formula  space group  method  spin polarisation of a current along its best direction [%]  largest altermagnetic splitting [eV]  mean altermagnetic splitting [eV]  lead of the best altermagnetic order over the best other [meV per magnetic atom]
Ba2Sm2Mn4O11  P2  r2SCAN  0.00  0.00  0.000  -4.6